DFT results

* Ce6WO12 (cerium tungsten oxide) (R-3): r2SCAN+U DOS at E_F 0.96 per eV per atom
* interface between Rh2Sn and diamond(001): DFT-r2SCAN interface energy E_int 4.09 J m-2
* alpha-MoB, +2.25% shear strain between [110] and [001]: DFT-PBEsol lowest optical phonon frequency at Γ (imaginary shown as negative) 162.7 cm-1
* K7O2BrCl2 (I4/mmm): r2SCAN+rVV10 E_hull 21 meV per atom, atomisation energy per atom 3.04 eV per atom, density 2.25 g/cc
* cubic BeS(110) deposited on orthorhombic Si2N2O(110): r2SCAN+rVV10 interfacial work of separation 1.58 J m-2, minimum atom–atom distance between film and substrate 1.61 angstrom, interface dipole potential -0.374 eV
* Ru-Ir compound Ru3Ir5 (Pmm2): DFT-r2SCAN bare Drude plasma energy 6.96 eV, minimum unscreened plasma energy over polarizations 5.92 eV, −ε_1/ε_2 at 633 nm 0.07, total solar absorptance of an opaque surface 27 %, VLT (10 nm film) 9 %, spectral extent of optical hyperbolicity 0.00 eV
* SrIrIn6 (Pmma): DFT-r2SCAN G 29.6 GPa, Young's modulus of elasticity 76.6 GPa, Poisson's ratio 0.29, density 8.10 g/cc, incompressibility K 61.4 GPa, A_U 0.13
* Ni-Au-Sn compound NiAu2Sn2 (I41/amd): DFT-r2SCAN V_zz(Ni) 1.15 ×10²¹ V/m², η of the EFG at Ni 0.00, magnitude of C_Q(Ni) 4.50 MHz, Ni NQR frequency ν_NQR (highest line) 2.25 MHz, V_zz(Sn) -19.7 ×10²¹ V/m², η of the EFG at Sn 0.24